## LiBrO4 (P2/c)
rev-vdW-DF2 results
theoretical density: 3.96 g/cm3
energy relative to the most stable decomposition products: 429 meV atom⁻¹

## AcHS (P4/nmm)
r²SCAN results
theoretical density: 7.09 g/cm3
energy relative to the most stable decomposition products: 34 meV atom⁻¹
cohesive energy: 4.75 eV per atom

## Li2BaSi2 (I4/mmm)
r²SCAN results
theoretical density: 3.08 g/cm3
energy relative to the most stable decomposition products: 78 meV atom⁻¹
cohesive energy: 3.25 eV per atom
density of states at the Fermi energy: 0.51 per eV per atom

## orthorhombic MoTa2BC (#63)
r²SCAN results
theoretical density: 12.88 g/cm3
energy relative to the most stable decomposition products: 89 meV atom⁻¹
cohesive energy: 7.65 eV per atom
density of states at the Fermi energy: 0.37 per eV per atom

## monoclinic Gd2C2I (#12)
r²SCAN results
theoretical density: 7.25 g/cm3
energy relative to the most stable decomposition products: 14 meV atom⁻¹
cohesive energy: 5.70 eV per atom
density of states at the Fermi energy: 0.26 per eV per atom

## Rb6Po2S (I4/mmm)
r2SCAN+rVV10 results
theoretical density: 3.68 g/cm3
energy relative to the most stable decomposition products: 30 meV atom⁻¹
cohesive energy: 2.53 eV per atom

## Ba2HgAs2 (Cmc21)
r²SCAN results
theoretical density: 6.31 g/cm3
cohesive energy: 3.14 eV per atom

## monoclinic Li3AsF6 (#12)
r²SCAN results
theoretical density: 3.04 g/cm3
energy relative to the most stable decomposition products: 43 meV atom⁻¹
cohesive energy: 4.06 eV per atom

## monoclinic GaBaH5 (#4)
r²SCAN results
theoretical density: 4.19 g/cm3
energy relative to the most stable decomposition products: 53 meV atom⁻¹
cohesive energy: 2.65 eV per atom

## rhombohedral Ca3LiSbO6 (#167)
r²SCAN results
theoretical density: 4.16 g/cm3
energy relative to the most stable decomposition products: -18 meV atom⁻¹
cohesive energy: 5.15 eV per atom

## YMnAsO (P4/nmm)
r²SCAN results
theoretical density: 5.67 g/cm3
energy relative to the most stable decomposition products: -71 meV atom⁻¹
cohesive energy: 5.42 eV per atom

## monoclinic silver plumbite (#15)
PBE results
theoretical density: 8.07 g/cm3
energy relative to the most stable decomposition products: -7 meV atom⁻¹
cohesive energy: 3.38 eV per atom

## monoclinic TlGeI2Br (#7)
r2SCAN+rVV10 results
theoretical density: 5.44 g/cm3
energy relative to the most stable decomposition products: 37 meV atom⁻¹
cohesive energy: 2.69 eV per atom

## orthorhombic gadolinium oxyhydroxide (#31)
r2SCAN+rVV10 results
theoretical density: 7.01 g/cm3
energy relative to the most stable decomposition products: 31 meV atom⁻¹
cohesive energy: 5.88 eV per atom

## trigonal AlMg2LuSe5 (#164)
r²SCAN results
theoretical density: 4.94 g/cm3
energy relative to the most stable decomposition products: 47 meV atom⁻¹
cohesive energy: 4.15 eV per atom

## monoclinic PN3S2Cl4 (#11)
r2SCAN+D4 results
theoretical density: 2.20 g/cm3
energy relative to the most stable decomposition products: 271 meV atom⁻¹

## MgIr8 (I4/mmm)
PBEsol results
theoretical density: 20.28 g/cm3
density of states at the Fermi energy: 0.83 per eV per atom

## monoclinic TiVO5P (#15)
r²SCAN results
theoretical density: 3.81 g/cm3
energy relative to the most stable decomposition products: 56 meV atom⁻¹
cohesive energy: 6.06 eV per atom

## cubic sodium tetrathiovanadate (#217)
r²SCAN results
theoretical density: 2.37 g/cm3
energy relative to the most stable decomposition products: 35 meV atom⁻¹
cohesive energy: 3.68 eV per atom

## orthorhombic Y2RbF7 (#65)
r²SCAN results
theoretical density: 3.82 g/cm3
energy relative to the most stable decomposition products: 29 meV atom⁻¹
cohesive energy: 5.70 eV per atom

## tetragonal MoCrTl4Cl8 (#99)
r2SCAN+U+rVV10 results
theoretical density: 5.19 g/cm3
energy relative to the most stable decomposition products: 104 meV atom⁻¹

## Cs2NbVBr6 (P-3m1)
r2SCAN+U results
theoretical density: 4.50 g/cm3
energy relative to the most stable decomposition products: 45 meV atom⁻¹

## tetragonal iridium diselenide (#136)
r²SCAN results
theoretical density: 9.342 g/cm3
average distance from each atom to its closest neighbor: 2.460 angstrom
unit cell dimension a: 5.653 angstrom
unit-cell edge length c: 3.895 angstrom
mean distance between the selenium site and the 3 closest atoms: 2.474 angstrom

## rhombohedral BeK4P2 (#166)
r2SCAN+rVV10 results
theoretical density: 1.71 g/cm3
energy relative to the most stable decomposition products: -55 meV atom⁻¹
cohesive energy: 2.61 eV per atom